First-principles data

Calculations on Y2Ni2In in P4/mbm with r²SCAN yield a plasma frequency of 3.80 eV, a rms Fermi velocity of 4.18 ×10⁵ m/s, a resistivity times mean free path of 15.7 ×10⁻¹⁶ Ω m², a lowest plasma frequency of 3.45 eV, a highest plasma frequency of 4.41 eV and a resistivity times mean free path along best axis of 12.6 ×10⁻¹⁶ Ω m².